First-principles data

Calculations on 8H-zinc sulphide (P6<sub>3</sub>mc, #186) with PBE yield a conventional cell volume of 322.1 Å³ and a number of atoms in the cell of 16. With r2SCAN, we obtain for potassium lead tribromide (R-3c, #167) a conventional cell volume (hexagonal axes, Z = 6) of 1146 Å³. With r2SCAN, we obtain for Sc2MgN (P63/mmc) a conventional cell volume (8 atoms) of 142.3 Å³ and a volume per atom of 17.79 Å³. With SevenNet-l3i5 (machine-learned potential), we obtain for Zr<sub>6</sub>C<sub>3</sub>N<sub>2</sub> (C2/m, #12) a conventional cell volume (22 atoms) of 309.2 Å³. Calculations on Cu<sub>2</sub>HgSnSe<sub>4</sub> (P-42m, #111) with r2SCAN+rVV10 yield a conventional cell volume of 194.6 Å³ and a number of atoms in the cell of 8. Calculations on Ti<sub>10</sub>Al<sub>3</sub>Sb<sub>3</sub> (P-62m, #189) with r2SCAN yield a conventional cell volume (Z = 1) of 284.2 Å³. With vdW-DF-C09, we obtain for SnMoS<sub>4</sub> (P-6m2, #187) a conventional cell volume (6 atoms) of 117.0 Å³. With r2SCAN, we obtain for TiTa<sub>2</sub>Ge<sub>2</sub> (P4/mbm, #127) a conventional cell volume of 162.5 Å³ and a number of atoms in the cell of 10. With r2SCAN+D3(BJ), we obtain for Sn<sub>4</sub>PtS<sub>5</sub>Se<sub>5</sub> (Cm, #8) a conventional cell volume (Z = 2) of 719.6 Å³. Calculations on Ta<sub>2</sub>Au (P4/nmm, #129) with MACE-MPA-0 (machine-learned potential) yield a conventional cell volume of 106.5 Å³ and a number of formula units Z of 2. Calculations on SrNi<sub>2</sub>SiP<sub>3</sub> (P4<sub>2</sub>/mmc, #131) with r2SCAN yield a conventional cell volume of 245.1 Å³, a number of formula units Z of 2 and a volume per atom of 17.51 Å³. Calculations on antiperovskite Sr3PbO (Pm-3m) with WC yield a conventional cell volume (5 atoms) of 134.3 Å³.